B2 RuSi, under uniaxial strain of -1.5% in the [110] direction / PET-OMAD-S (machine-learned potential) / lowest optical phonon at the zone centre (negative if imaginary): 216.9 cm⁻¹
orthorhombic La3Ni2Pd2Zn4 intermetallic (space group No. 71), spin polarization neglected / r2SCAN / shear modulus: 16 GPa / Young's modulus: 45 GPa
rhombohedral platinum tin fluoride (PtSnF6) (space group No. 148) / r2SCAN / largest atomic moment: 1.37 μB / magnetisation: 0.00 T / lead of parallel spins over the best other order: -8 meV per magnetic atom
Ir/Ni1/Co2/Ir1/Au1 at −1% strain / PBEsol / strain energy of magnet and cap: 1.98 J/m²
monoclinic KH4ClF4 (space group No. 5) / HSE06 / calculated least direct gap: 7.81 eV
Zr6PdSb2 (space group P-62m) / r2SCAN / formation energy: -0.68 eV/atom
monoclinic rubidium copper cobalt fluoride (RbCuCoF7) (space group No. 4) / r2SCAN+U / density: 4.18 g/cm³ / energy above competing phases: 7 meV/atom
monoclinic platinum tin telluride (PtSnTe) (space group No. 14) / r2SCAN+rVV10 / formation energy: -0.56 eV/atom